Computed values

Calculations on the Mg-Pt compound MgPt4 in Imma with r2SCAN meta-GGA yield a L* value of 86, a CIELAB a* of 1, a CIELAB b* (+ yellow, − blue) of 2 and a chroma (C*ab) of 3.